Simulation summary

According to DFT (LDA), bcc Ta has a cell volume (2 atoms) of 34.39 Å³ and a volume per atom of 17.19 Å³. At the mBEEF level, hexagonal Mg4Pt2GaPb (P-6m2) shows a cell volume of 151.4 Å³ and a number of atoms in the cell of 8. At the DFT-r2SCAN level, trigonal Pd8InB (P-31m) shows a cell volume of 146.7 Å³, a number of atoms in the cell of 10 and a volume per atom of 14.67 Å³. According to r2SCAN+rVV10, TiGaGe (Cmcm) has a cell volume of 187.8 Å³, a number of formula units Z of 4 and a volume per atom of 15.65 Å³. According to SevenNet-l3i5 (machine-learned potential), tetragonal Sc2Ni2Sn (P4/mbm) has a cell volume of 171.2 Å³, a number of atoms in the cell of 10 and a volume per atom of 17.12 Å³. According to r2SCANh, triclinic Li7Au2Ta15O44 (P1) has a cell volume of 812.6 Å³ and a number of formula units Z of 1. According to SevenNet-0 (machine-learned potential), orthorhombic Zn3S2Te (Imm2) has a cell volume of 277.3 Å³ and a number of formula units Z of 2. According to DFT-r2SCAN, cubic TaCo4Ir (F-43m) has a cell volume of 295.7 Å³ and a number of formula units Z of 4. At the HISS+SOC level, hexagonal AuPb (P63/mmc) shows a cell volume (4 atoms) of 99.33 Å³ and a volume per atom of 24.83 Å³. At the r2SCAN+rVV10 level, cubic Tl5GaCl8 (F-43m) shows a cell volume of 1936 Å³ and a number of atoms in the cell of 56. At the r2SCAN+D3(BJ) level, BaAgF6 (C2/m) shows a cell volume of 235.5 Å³, a number of atoms in the cell of 16 and a volume per atom of 14.72 Å³. At the BLYP level, orthorhombic PbZn3SSe3 (Pmm2) shows a cell volume of 218.5 Å³ and a number of atoms in the cell of 8. According to DFT-PBEsol, Sb4N6O (Pnnm) has a cell volume (22 atoms) of 469.9 Å³. According to PET-MAD-S 1.6 (machine-learned potential), Sc2GaN3 (P-3m1) has a cell volume of 63.79 Å³, a number of atoms in the cell of 6 and a volume per atom of 10.63 Å³. According to MS-PBEl, orthorhombic Cd2Hg2ZnSe5 (Imm2) has a cell volume of 565.0 Å³, a number of formula units Z of 2 and a volume per atom of 28.25 Å³. At the r2SCAN+D3(BJ)-ATM level, trigonal Ba3N2 (P-3m1) shows a cell volume (5 atoms) of 145.3 Å³ and a volume per atom of 29.06 Å³.